First-principles data

According to r2SCAN with spin–orbit coupling, Sb₂Te₅ (C2/m) (remark: The undoped crystal's own electrons and holes change the coefficient by 10 μV/K or more up to 10¹⁹ per cm³ at 600 K and up to 10¹⁹ at 900 K, and the second set's often at heavier doping and lower temperature too. Those values, of which some even have their sign reversed, hang on the gap, and on giving electrons and holes the same relaxation time. r2SCAN usually makes a gap too narrow. HSE06 gives these bands a gap of 0.49 eV) has a undoped Seebeck coefficient (third, 300 K) of -174 μV/K, a undoped Seebeck coefficient (third, 600 K) of -162 μV/K and a undoped Seebeck coefficient (third, 900 K) of -183 μV/K.

At the r2SCAN with spin–orbit coupling level, B2 FeSi (remark: The undoped crystal's own electrons and holes change the coefficient by 10 μV/K or more up to 10²¹ per cm³ at 300 K, up to 10²¹ at 600 K and up to 10²¹ at 900 K, and the second set's often at heavier doping and lower temperature too. Those values hang on the overlap, and on giving electrons and holes the same relaxation time) shows a undoped Seebeck coefficient (300 K) of 17 μV/K, a undoped Seebeck coefficient (600 K) of 21 μV/K and a undoped Seebeck coefficient (900 K) of 22 μV/K.

According to r2SCAN with spin–orbit coupling, strontium tungsten nitride (Sr₂WN₃) (P1̄) (remark: The undoped crystal's own electrons and holes change the coefficient by 10 μV/K or more up to 10¹⁹ per cm³ at 900 K, and the second set's often at heavier doping and lower temperature too. Those values, of which some even have their sign reversed, hang on the gap, and on giving electrons and holes the same relaxation time. r2SCAN usually makes a gap too narrow. HSE06 gives these bands a gap of 1.71 eV) has a undoped Seebeck coefficient (600 K) of -837 μV/K and a undoped Seebeck coefficient (900 K) of -615 μV/K.

According to r2SCAN with spin–orbit coupling, AuOF (R3̄) (remark: The holes are so heavy that they may hop rather than move in bands, which the calculation assumes) has a undoped Seebeck coefficient (a, 900 K) of -884 μV/K and a undoped Seebeck coefficient (c, 900 K) of -787 μV/K.